Calculations on MnV2O5 [Cmcm] with Meep, on r2SCAN with the gap of HSE06 yield a wire-grid extinction ratio at 248 nm of 14.6 dB and a wire-grid transmittance at 248 nm of 60 %. With Meep, on r2SCAN+rVV10, we obtain for bismuth selenide (Bi16Se3) [#166] a wire-grid extinction ratio at 248 nm of 14.4 dB and a wire-grid transmittance at 248 nm of 41 %.